{"compound": "Ag2SiP2", "space_group": "I-42d", "method": "HSE06 + SOC", "undoped Seebeck coefficient with scattering by density of states (600 K) [μV/K]": -140, "undoped Seebeck coefficient with scattering by density of states (900 K) [μV/K]": -166}
{"compound": "orthorhombic La3TiN4", "space_group": "No. 31", "method": "r2SCAN meta-GGA", "magnetisation [T]": 0.062, "spin polarisation at Fermi level [%]": 52}
{"compound": "monoclinic KEuP4O12", "space_group": "No. 4", "method": "r2SCAN meta-GGA", "electron mass (along b) [m_e]": 28}
{"compound": "rhombohedral Tl2HgPaI6", "space_group": "No. 146", "method": "r2SCAN+rVV10", "sizes of spin moments (with spin-orbit coupling, Pa) [μB]": 0.95, "net spin moment (with spin-orbit coupling) [μB per formula unit]": 0.94}
{"compound": "orthorhombic BaY2Se4", "space_group": "No. 63", "method": "HSE06 hybrid DFT", "electronic permittivity": 6.05, "refractive index": 2.46, "birefringence": 0.041, "reflectance below the gap": 0.178, "electronic polarisability [Å³ per formula unit]": 30.2}
{"compound": "tetragonal LaCoGe6", "space_group": "No. 123", "method": "HSE06 hybrid DFT", "remark": "doubtful", "density of states within about 0.2 eV of the Fermi level [states/eV per atom]": 0.448}
{"compound": "Fr2NaBiI6", "space_group": "Fm-3m", "method": "r2SCAN shifted to the HSE06 gap + SOC", "refractive index at long wavelengths": 2.17, "electronic permittivity": 4.70, "refractive index at 589 nm": 2.45, "onset of direct absorption at 1 per μm [eV]": 2.40, "calculated onset above band gap [eV]": 0.07, "onset of direct absorption at 10 per μm [eV]": 2.61}
{"compound": "triclinic SrSi2B2O8", "space_group": "No. 2", "method": "HSE06 hybrid DFT", "calculated least direct gap [eV]": 8.37}
{"compound": "orthorhombic TiTaN(110)", "space_group": "No. 62", "system": "Ta termination above TiN", "method": "r2SCAN meta-GGA", "work function [eV]": 3.82}
{"compound": "monoclinic MgBe2Te3", "space_group": "No. 9", "system": "hole-type charge carriers", "method": "r2SCAN + SOC", "highest power factor over relaxation time (300 K) [×10¹⁰ W/(m K² s)]": 6.2, "highest power factor over relaxation time (600 K) [×10¹⁰ W/(m K² s)]": 18, "highest power factor over relaxation time (900 K) [×10¹⁰ W/(m K² s)]": 32}
{"compound": "tetragonal Ba3Sn2", "space_group": "No. 96", "system": "at a temperature of 600 K", "method": "r2SCAN meta-GGA", "frequency below which heat is carried in 100 nm grains (50%) [cm-1]": 27, "frequency below which heat is carried in 100 nm grains (90%) [cm-1]": 66}
{"compound": "Pt2SSe3", "space_group": "Pm", "method": "r2SCAN+D3(BJ)", "remark": "doubtful: the gap is so narrow that the bands may be crossed or inverted", "calculated band gap [eV]": 0.11}
{"compound": "trigonal TlAgMnCl6", "space_group": "No. 149", "method": "r2SCAN+U+rVV10", "net moment [μB/atom]": 0.00}
{"compound": "Sr6SbSe4", "space_group": "Cmcm", "system": "121Sb Mössbauer spectrum", "method": "r2SCAN+rVV10", "isomer shift against InSb (Sb) [mm/s]": 1.33, "quadrupole coupling (Sb) [mm/s]": 6.21, "field gradient Vzz (Sb) [×10²¹ V/m²]": -14.2, "field gradient's asymmetry (Sb)": 0.81}
{"compound": "hexagonal NbCu3Al2", "space_group": "No. 194", "method": "SevenNet-0 (machine-learned potential)", "bulk modulus [GPa]": 140}
{"compound": "monoclinic KH2PO3S", "space_group": "No. 8", "method": "DD-RSH-CAM", "calculated band gap [eV]": 8.15}
{"compound": "MoTeS/WSeTe heterobilayer", "method": "r2SCAN+rVV10 with HSE06 band edges", "remark": "unreliable, as it has next to no gap", "electron barrier from the lower sheet into the upper [eV]": -1.29}
{"compound": "monoclinic La2Sn2O7", "space_group": "No. 14", "method": "HSE06 hybrid DFT", "calculated least direct gap [eV]": 3.60, "observed": "La2Sn2O7 (pyrochlore, Fd-3m): band gap = 4.3 eV"}
{"compound": "tetragonal Pd15Sn4Sb", "space_group": "No. 123", "method": "r2SCAN meta-GGA", "plasma frequency [eV]": 2.33, "rms Fermi velocity [×10⁵ m/s]": 4.33, "resistivity times mean free path [×10⁻¹⁶ Ω m²]": 41.1, "lowest plasma frequency [eV]": 1.89, "highest plasma frequency [eV]": 2.52, "resistivity times mean free path along best axis [×10⁻¹⁶ Ω m²]": 35.2}
{"compound": "CaNiO2", "space_group": "Fd-3m", "system": "couplings: orders-hse06, transition: Curie, tesla: 5", "method": "HSE06 fit to orders, Monte Carlo", "Curie temperature by the fit to orders in HSE06 [K]": 28}
{"compound": "tetragonal RhIrGa4", "space_group": "No. 141", "method": "r2SCAN meta-GGA", "volume [Å³/atom]": 16.8}
{"compound": "monoclinic Sr3Ga2N4", "space_group": "No. 15", "system": "at a temperature of 300 K", "method": "r2SCAN meta-GGA", "cubic forces at classical thermal displacements percent of harmonic": 17, "four phonon percent of heat carrying phonons scattering": 5, "tunnelling percent of conductivity": 8}
{"compound": "R-3m Bi2GeTe4(0001) on P21/m PbTi3O7(001)", "method": "r2SCAN+rVV10 with HSE06 band edges", "valence offset (film less substrate) [eV]": 1.79}
{"compound": "cubic Ta7Co", "space_group": "No. 200", "method": "r2SCAN+rVV10", "density of states within about 0.2 eV of the Fermi level [states/eV per atom]": 0.919}
{"compound": "monoclinic C8H10FN3O5", "space_group": "No. 4", "method": "r2SCAN meta-GGA", "r2SCAN gap without the coupling [eV]": 3.35}
{"compound": "Sr3Ca3CoCu2Al3", "space_group": "Cm", "system": "at 2 GPa", "method": "HSE03+SOC", "calculated band gap [eV]": 0.00}
{"compound": "tetragonal CaMnAsH", "space_group": "No. 129", "method": "r2SCAN meta-GGA", "density of states within about 0.2 eV of the Fermi level [states/eV per atom]": 0.389, "spin polarisation near the Fermi level [%]": -16.55, "largest spin moment on one atom [μB]": 2.314}
{"compound": "monoclinic La3PtIn", "space_group": "No. 11", "method": "r2SCAN meta-GGA", "mean Bader charge (La) [e]": 1.06, "mean Bader charge (Pt) [e]": -2.02, "mean Bader charge (In) [e]": -1.17}
{"compound": "tetragonal KNa4CuO2Se", "space_group": "No. 123", "method": "r2SCAN meta-GGA", "lattice constant a [Å]": 4.615, "lattice constant c [Å]": 8.738}
{"compound": "B-Ta2O5", "system": "F_i", "method": "r2SCAN with HSE06 band edges", "zero phonon line (electron capture at charge 0) [eV]": 3.18, "relaxation energy (electron capture at charge 0) [eV]": 1.40, "emission peak if radiative (electron capture at charge 0) [eV]": 1.78, "emission width at 300 K (electron capture at charge 0) [eV]": 0.74}
{"compound": "NbW4Cr", "space_group": "P4/mmm", "method": "r2SCAN meta-GGA", "interband ε2 (3 eV)": 19, "interband ε2 (5 eV)": 22}
{"compound": "tetragonal ordered Hf0.5Ti0.5Pd7", "space_group": "No. 123", "method": "r2SCAN meta-GGA", "width of hyperbolic range [eV]": 0.00, "mean interband ε2 from 800 to 2500 nm": 42}